Computed values

TlAgFe2Cl8 (thallium silver iron chloride) (No. 148) by r2SCAN+U+rVV10 → band centre from the valence band top (filled shells, Fe 3d) -5.85 eV, electrons per atom (filled shells, Cl 3p) 5.5, band centre from the valence band top (filled shells, Cl 3p) -2.33 eV
La2Ru2Zn3 intermetallic (No. 12) by r2SCAN meta-GGA → resistivity times mean free path along worst axis 36.7 ×10⁻¹⁶ Ω m²
MoO3 (P21/m) by HSE06 hybrid DFT → calculated layer band gap 3.15 eV
Hf4CoP (hafnium cobalt phosphide) (No. 124) by r2SCAN meta-GGA → bulk modulus 145 GPa
Pd3PtSe4 (palladium platinum selenide) (No. 84) by r2SCAN meta-GGA → absorption of a small sphere in water (400 to 700 nm) 15 μm²/μm³, absorption of a small sphere in water (700 to 1350 nm) 3.6 μm²/μm³
Y2TeO6 (No. 150) by r2SCAN meta-GGA → electrons per atom (filled shells, Y 4d) 1.1, band centre from the valence band top (filled shells, Y 4d) -2.42 eV, electrons per atom (filled shells, Te 5s) 0.7, band centre from the valence band top (filled shells, Te 5s) -8.68 eV, electrons per atom (filled shells, Te 5p) 1.2, band centre from the valence band top (filled shells, Te 5p) -4.87 eV
MgCd2Se2S (No. 36), Pm_Cd, optimal growth conditions for forming the defect by r2SCAN+rVV10 with HSE06 band edges → formation energy with Fermi level in mid gap 0.47 eV
Ti6BeSb2 (titanium beryllium antimonide) (No. 189) by r2SCAN meta-GGA → quadrupole coupling size (Sb) 91.0 MHz, highest NQR line (Sb) 27.3 MHz
Ca2Eu2Bi2O (I4/mmm) by r2SCAN+rVV10 → net moment 0.00 μB/atom
VNiRhGa intermetallic (No. 119) by r2SCAN meta-GGA → magnetisation 0.23 T, spin polarisation at Fermi level 61 %
1L-PtS2/1L-Mo0.75W0.25Se2 by r2SCAN+rVV10 with HSE06 band edges (remark: this method failed a lab check: barrier for holes) → hole barrier from the lower sheet into the upper 1.282 eV
YGeBO5 (No. 15), (100) facet by r2SCAN meta-GGA → surface energy 0.65 J/m2